DFT results

With MEAM (force field), we obtain for TiCo$_7$ [Fm$\bar{3}$m, no. 225] (-0.75% biaxial strain in the (001) plane) an energy relative to the unstrained cell of 0.427 meV/atom and a mean in-plane stress, positive in tension of -0.824 GPa. Calculations on GaAl$_3$BP$_5$ [R3m, no. 160] (+2% biaxial strain in the (0001) plane) with DFT-r2SCAN yield an energy relative to the unstrained cell of 9.328 meV/atom and a mean in-plane stress, positive in tension of 3.865 GPa. With PET-OMat-S (machine-learned potential), we obtain for tetragonal hafnium(IV) oxide (-0.8% uniaxial strain along [110]) an energy relative to the unstrained cell of 0.957 meV/atom and a uniaxial stress, positive in tension of -3.419 GPa. With DFT-PBEsol, we obtain for In$_2$GaAlSb$_2$As$_2$ [Cm, no. 8] (-0.8% uniaxial strain along [001]) an energy relative to the unstrained cell of 0.434 meV/atom and a uniaxial stress, positive in tension of -0.579 GPa. With MEAM (force field), we obtain for MnFe2Co3 [P4/mmm] (-2.4% biaxial strain in the (110) plane) an energy relative to the unstrained cell of 17.26 meV/atom and a mean in-plane stress, positive in tension of -10.48 GPa. Calculations on Ag$_3$TeSe$_4$ [Cmmm, no. 65] (-0.5% uniaxial strain along [001]) with PET-OMat-S (machine-learned potential) (remark: doubtful: the cells may differ in a second way, such as a distortion that only some of them made, so their differences needn't come from the stated change) yield an energy relative to the unstrained cell of -5.216 meV/atom and a uniaxial stress, positive in tension of -0.145 GPa. With DFT-r2SCAN, we obtain for zinc-blende ZnSe [F-43m] (+3% uniaxial strain along [001], other dimensions held) an energy relative to the unstrained cell of 5.620 meV/atom and a uniaxial stress, positive in tension of 2.611 GPa. With PET-OMat-S (machine-learned potential), we obtain for Co$_3$PtCu$_4$ [P2/m, no. 10] (+0.8% biaxial strain in the (001) plane) an energy relative to the unstrained cell of 0.669 meV/atom and a mean in-plane stress, positive in tension of 1.088 GPa.